First-principles data

| crystal | symmetry | method | result |
|---|---|---|---|
| PtAg4Au7 | P-1 | r²SCAN | bulk resistivity times mean free path along the axis where the product is largest 14.5 ×10⁻¹⁶ Ω m² |
| cubic Hf6Ru7Ga16 | Fm-3m | r²SCAN | elastic constant C11 196 GPa; elastic constant C12 135 GPa; elastic constant C44 97.5 GPa |